Computed values

Bi3 Ca1 O6 (space group R-3) was studied in r²SCAN (remark: metallic, and in good metals electrons carry most of the heat), where its Pugh ratio (K/G) equals 2.52, its longitudinal speed of sound equals 4.05 km/s, its transverse wave speed c<sub>T</sub> equals 2.06 km/s, its average elastic wave velocity v<sub>m</sub> equals 2.31 km/s, its Debye temperature T<sub>D</sub> equals 273 K and its glass limit of κ<sub>lat</sub> equals 0.71 W/m-K.

Y2Zn3Ga2 (space group C2/m) was studied in r²SCAN (remark: metallic, and in good metals electrons carry most of the heat), where its Pugh ratio (K/G) equals 1.56, its longitudinal speed of sound equals 4.84 km/s, its transverse wave speed c<sub>T</sub> equals 2.85 km/s, its average elastic wave velocity v<sub>m</sub> equals 3.16 km/s, its Debye temperature T<sub>D</sub> equals 352 K and its glass limit of κ<sub>lat</sub> equals 0.82 W/m-K.

Ge1 La2 N1 Ni1 (space group P2<sub>1</sub>/m) was studied in r²SCAN (remark: metallic, and in good metals electrons carry most of the heat), where its Pugh ratio (K/G) equals 2.47, its longitudinal speed of sound equals 4.50 km/s, its transverse wave speed c<sub>T</sub> equals 2.31 km/s, its average elastic wave velocity v<sub>m</sub> equals 2.58 km/s, its Debye temperature T<sub>D</sub> equals 279 K and its glass limit of κ<sub>lat</sub> equals 0.67 W/m-K.

Within r²SCAN, B4 La2 Rh4 Ru1 (space group Fmmm) (remark: metallic, and in good metals electrons carry most of the heat) is found to have a Pugh ratio (K/G) of 1.97, a longitudinal speed of sound of 6.01 km/s, a transverse wave speed c<sub>T</sub> of 3.31 km/s, an average elastic wave velocity v<sub>m</sub> of 3.69 km/s, a Debye temperature T<sub>D</sub> of 453 K and a glass limit of κ<sub>lat</sub> of 1.2 W/m-K.

N1 Ti3 Tl1 (space group Pm-3m) was studied in r²SCAN (remark: metallic, and in good metals electrons carry most of the heat), where its Pugh ratio (K/G) equals 2.11, its longitudinal speed of sound equals 5.56 km/s, its transverse wave speed c<sub>T</sub> equals 3.00 km/s, its average elastic wave velocity v<sub>m</sub> equals 3.34 km/s, its Debye temperature T<sub>D</sub> equals 405 K and its glass limit of κ<sub>lat</sub> equals 1.1 W/m-K.

Within r²SCAN, Mg2 Rh4 Sn1 Y1 (space group R-3m) (remark: metallic, and in good metals electrons carry most of the heat) is found to have a Pugh ratio (K/G) of 2.09, a longitudinal speed of sound of 5.20 km/s, a transverse wave speed c<sub>T</sub> of 2.81 km/s, an average elastic wave velocity v<sub>m</sub> of 3.13 km/s, a Debye temperature T<sub>D</sub> of 367 K and a glass limit of κ<sub>lat</sub> of 0.93 W/m-K.

Within r²SCAN+U, Ba4YMn3O12 (space group R-3m) is found to have a Pugh ratio (K/G) of 2.46, a longitudinal speed of sound of 5.54 km/s, a transverse wave speed c<sub>T</sub> of 2.84 km/s, an average elastic wave velocity v<sub>m</sub> of 3.18 km/s, a Debye temperature T<sub>D</sub> of 394 K and a glass limit of κ<sub>lat</sub> of 1.1 W/m-K.

Within r²SCAN, Sc2Co2Si (space group Immm) (remark: metallic, and in good metals electrons carry most of the heat) is found to have a Pugh ratio (K/G) of 2.21, a longitudinal speed of sound of 6.22 km/s, a transverse wave speed c<sub>T</sub> of 3.31 km/s, an average elastic wave velocity v<sub>m</sub> of 3.70 km/s, a Debye temperature T<sub>D</sub> of 443 K and a glass limit of κ<sub>lat</sub> of 1.2 W/m-K.

Within r²SCAN, Au1 Cs1 K2 O2 (space group Pnma) is found to have a Pugh ratio (K/G) of 3.05, a longitudinal speed of sound of 2.85 km/s, a transverse wave speed c<sub>T</sub> of 1.36 km/s, an average elastic wave velocity v<sub>m</sub> of 1.53 km/s, a Debye temperature T<sub>D</sub> of 159 K and a glass limit of κ<sub>lat</sub> of 0.37 W/m-K.

Within r²SCAN, C6 Nb1 Sc3 Ta2 (space group C2/m) (remark: metallic, and in good metals electrons carry most of the heat) is found to have a Pugh ratio (K/G) of 1.31, a longitudinal speed of sound of 7.89 km/s, a transverse wave speed c<sub>T</sub> of 4.85 km/s, an average elastic wave velocity v<sub>m</sub> of 5.35 km/s, a Debye temperature T<sub>D</sub> of 702 K and a glass limit of κ<sub>lat</sub> of 1.9 W/m-K.

CaHfRh2 (space group P4/mmm) was studied in r²SCAN (remark: metallic, and in good metals electrons carry most of the heat), where its Pugh ratio (K/G) equals 2.34, its longitudinal speed of sound equals 4.33 km/s, its transverse wave speed c<sub>T</sub> equals 2.26 km/s, its average elastic wave velocity v<sub>m</sub> equals 2.53 km/s, its Debye temperature T<sub>D</sub> equals 284 K and its glass limit of κ<sub>lat</sub> equals 0.70 W/m-K.

Within r²SCAN+rVV10, C<sub>14</sub>H<sub>16</sub>N<sub>2</sub>O<sub>6</sub>Zn (space group P2<sub>1</sub>/c) is found to have a Pugh ratio (K/G) of 2.53, a longitudinal speed of sound of 4.36 km/s, a transverse wave speed c<sub>T</sub> of 2.22 km/s, an average elastic wave velocity v<sub>m</sub> of 2.49 km/s, a Debye temperature T<sub>D</sub> of 357 K and a glass limit of κ<sub>lat</sub> of 1.1 W/m-K.

Ac1 O7 Rb1 Ta2 (space group P4/mmm) was studied in r²SCAN, where its Pugh ratio (K/G) equals 2.90, its longitudinal speed of sound equals 4.11 km/s, its transverse wave speed c<sub>T</sub> equals 2.00 km/s, its average elastic wave velocity v<sub>m</sub> equals 2.24 km/s, its Debye temperature T<sub>D</sub> equals 267 K and its glass limit of κ<sub>lat</sub> equals 0.72 W/m-K.

Within r²SCAN, NaAgMoO4 (space group Pnma) is found to have a Pugh ratio (K/G) of 2.54, a longitudinal speed of sound of 4.03 km/s, a transverse wave speed c<sub>T</sub> of 2.05 km/s, an average elastic wave velocity v<sub>m</sub> of 2.29 km/s, a Debye temperature T<sub>D</sub> of 280 K and a glass limit of κ<sub>lat</sub> of 0.76 W/m-K.

Within r²SCAN, O7 P2 Si1 (space group P6<sub>3</sub>/m) is found to have a Pugh ratio (K/G) of 1.28, a longitudinal speed of sound of 8.19 km/s, a transverse wave speed c<sub>T</sub> of 5.07 km/s, an average elastic wave velocity v<sub>m</sub> of 5.59 km/s, a Debye temperature T<sub>D</sub> of 735 K and a glass limit of κ<sub>lat</sub> of 2.0 W/m-K.

Within r²SCAN, Cu3 Ga8 Pd1 (space group Pm-3m) (remark: metallic, and in good metals electrons carry most of the heat) is found to have a Pugh ratio (K/G) of 3.02, a longitudinal speed of sound of 4.36 km/s, a transverse wave speed c<sub>T</sub> of 2.09 km/s, an average elastic wave velocity v<sub>m</sub> of 2.35 km/s, a Debye temperature T<sub>D</sub> of 276 K and a glass limit of κ<sub>lat</sub> of 0.74 W/m-K.

Within r²SCAN, hexagonal Gd<sub>2</sub>O<sub>2</sub>S is found to have a Pugh ratio (K/G) of 1.84, a longitudinal speed of sound of 5.33 km/s, a transverse wave speed c<sub>T</sub> of 2.99 km/s, an average elastic wave velocity v<sub>m</sub> of 3.33 km/s, a Debye temperature T<sub>D</sub> of 385 K and a glass limit of κ<sub>lat</sub> of 0.95 W/m-K.

SrCo2Al5 (space group Immm) was studied in r²SCAN (remark: metallic, and in good metals electrons carry most of the heat), where its Pugh ratio (K/G) equals 1.25, its longitudinal speed of sound equals 5.69 km/s, its transverse wave speed c<sub>T</sub> equals 3.54 km/s, its average elastic wave velocity v<sub>m</sub> equals 3.90 km/s, its Debye temperature T<sub>D</sub> equals 448 K and its glass limit of κ<sub>lat</sub> equals 1.1 W/m-K.

Within r²SCAN, P1 Pd1 Rh1 (space group P4/nmm) (remark: metallic, and in good metals electrons carry most of the heat) is found to have a Pugh ratio (K/G) of 3.00, a longitudinal speed of sound of 5.31 km/s, a transverse wave speed c<sub>T</sub> of 2.55 km/s, an average elastic wave velocity v<sub>m</sub> of 2.87 km/s, a Debye temperature T<sub>D</sub> of 351 K and a glass limit of κ<sub>lat</sub> of 0.98 W/m-K.

CaTaO2N (space group Pmc21) was studied in r²SCAN, where its Pugh ratio (K/G) equals 1.60, its longitudinal speed of sound equals 6.55 km/s, its transverse wave speed c<sub>T</sub> equals 3.83 km/s, its average elastic wave velocity v<sub>m</sub> equals 4.25 km/s, its Debye temperature T<sub>D</sub> equals 548 K and its glass limit of κ<sub>lat</sub> equals 1.5 W/m-K.

Pd1 Rh6 V1 (space group P4/mmm) was studied in r²SCAN (remark: metallic, and in good metals electrons carry most of the heat), where its Pugh ratio (K/G) equals 1.92, its longitudinal speed of sound equals 6.17 km/s, its transverse wave speed c<sub>T</sub> equals 3.43 km/s, its average elastic wave velocity v<sub>m</sub> equals 3.82 km/s, its Debye temperature T<sub>D</sub> equals 474 K and its glass limit of κ<sub>lat</sub> equals 1.3 W/m-K.

Within r²SCAN, Sc4IrAu2Zn (space group R-3m) (remark: metallic, and in good metals electrons carry most of the heat) is found to have a Pugh ratio (K/G) of 2.74, a longitudinal speed of sound of 4.29 km/s, a transverse wave speed c<sub>T</sub> of 2.12 km/s, an average elastic wave velocity v<sub>m</sub> of 2.38 km/s, a Debye temperature T<sub>D</sub> of 268 K and a glass limit of κ<sub>lat</sub> of 0.68 W/m-K.

Ir1 Sb1 Se1 (space group P2<sub>1</sub>/c) was studied in r²SCAN, where its Pugh ratio (K/G) equals 1.71, its longitudinal speed of sound equals 4.83 km/s, its transverse wave speed c<sub>T</sub> equals 2.77 km/s, its average elastic wave velocity v<sub>m</sub> equals 3.07 km/s, its Debye temperature T<sub>D</sub> equals 332 K and its glass limit of κ<sub>lat</sub> equals 0.76 W/m-K.

Ca1 H1 I1 O1 (space group C2/m) was studied in r²SCAN+rVV10, where its Pugh ratio (K/G) equals 2.53, its longitudinal speed of sound equals 3.59 km/s, its transverse wave speed c<sub>T</sub> equals 1.83 km/s, its average elastic wave velocity v<sub>m</sub> equals 2.05 km/s, its Debye temperature T<sub>D</sub> equals 222 K and its glass limit of κ<sub>lat</sub> equals 0.54 W/m-K.

Within r²SCAN, hexagonal Na<sub>3</sub>P (space group P6<sub>3</sub>/mmc) is found to have a Pugh ratio (K/G) of 1.61, a longitudinal speed of sound of 5.27 km/s, a transverse wave speed c<sub>T</sub> of 3.07 km/s, an average elastic wave velocity v<sub>m</sub> of 3.41 km/s, a Debye temperature T<sub>D</sub> of 357 K and a glass limit of κ<sub>lat</sub> of 0.78 W/m-K.

Within r²SCAN, Ir3Zn2Ga2 (space group R-3m) (remark: metallic, and in good metals electrons carry most of the heat) is found to have a Pugh ratio (K/G) of 3.42, a longitudinal speed of sound of 4.41 km/s, a transverse wave speed c<sub>T</sub> of 2.02 km/s, an average elastic wave velocity v<sub>m</sub> of 2.28 km/s, a Debye temperature T<sub>D</sub> of 276 K and a glass limit of κ<sub>lat</sub> of 0.78 W/m-K.

Ga4 Ni1 Tb1 (space group Cmcm) was studied in r²SCAN (remark: metallic, and in good metals electrons carry most of the heat), where its Pugh ratio (K/G) equals 1.85, its longitudinal speed of sound equals 4.56 km/s, its transverse wave speed c<sub>T</sub> equals 2.56 km/s, its average elastic wave velocity v<sub>m</sub> equals 2.85 km/s, its Debye temperature T<sub>D</sub> equals 331 K and its glass limit of κ<sub>lat</sub> equals 0.82 W/m-K.

Within r²SCAN, Zr2GaSi (space group P21/m) (remark: metallic, and in good metals electrons carry most of the heat) is found to have a Pugh ratio (K/G) of 1.52, a longitudinal speed of sound of 6.33 km/s, a transverse wave speed c<sub>T</sub> of 3.75 km/s, an average elastic wave velocity v<sub>m</sub> of 4.15 km/s, a Debye temperature T<sub>D</sub> of 468 K and a glass limit of κ<sub>lat</sub> of 1.1 W/m-K.

Ag1 Sc2 Zn1 (space group Pmma) was studied in r²SCAN (remark: metallic, and in good metals electrons carry most of the heat), where its Pugh ratio (K/G) equals 2.14, its longitudinal speed of sound equals 4.92 km/s, its transverse wave speed c<sub>T</sub> equals 2.64 km/s, its average elastic wave velocity v<sub>m</sub> equals 2.95 km/s, its Debye temperature T<sub>D</sub> equals 328 K and its glass limit of κ<sub>lat</sub> equals 0.79 W/m-K.

Within r²SCAN, Sr2Rh4Ge3Sb (space group P-4m2) (remark: metallic, and in good metals electrons carry most of the heat) is found to have a Pugh ratio (K/G) of 2.71, a longitudinal speed of sound of 4.63 km/s, a transverse wave speed c<sub>T</sub> of 2.31 km/s, an average elastic wave velocity v<sub>m</sub> of 2.59 km/s, a Debye temperature T<sub>D</sub> of 286 K and a glass limit of κ<sub>lat</sub> of 0.71 W/m-K.

Ge2As2Se5 (space group P-3m1) was studied in r²SCAN+rVV10, where its Pugh ratio (K/G) equals 1.62, its longitudinal speed of sound equals 3.82 km/s, its transverse wave speed c<sub>T</sub> equals 2.22 km/s, its average elastic wave velocity v<sub>m</sub> equals 2.46 km/s, its Debye temperature T<sub>D</sub> equals 260 K and its glass limit of κ<sub>lat</sub> equals 0.58 W/m-K.

Within r²SCAN, Co1 Ga2 Hf6 (space group P-62m) (remark: metallic, and in good metals electrons carry most of the heat) is found to have a Pugh ratio (K/G) of 1.88, a longitudinal speed of sound of 4.21 km/s, a transverse wave speed c<sub>T</sub> of 2.35 km/s, an average elastic wave velocity v<sub>m</sub> of 2.61 km/s, a Debye temperature T<sub>D</sub> of 291 K and a glass limit of κ<sub>lat</sub> of 0.69 W/m-K.